First-principles data

crystal & symmetry & theory & electron DOS mass m$_{de}$ [m_0] & N$_{C}$ (300 K) [per cm³] & energy separation to the next conduction band of the same spin [eV] & energy of the opposite-spin conduction band minimum above the CBM [eV] & effective mass of a hole (m*$_{h}$) [m_0] & valence-band density-of-states effective mass [m_0] \\
\hline
Cd2 Fe1 Np1 O6 & P$\bar{1}$ & r2SCAN+U & 2.4 & 9.3e+19 & 0.18 & 0.23 & 4.6 & 2.9 \\
Mo3 O14 P2 Sr1 & P2$_{1}$/m & r2SCAN+U & 15 & 1.4e+21 & 0.00 & 0.04 & 6.2 & 6.3 \\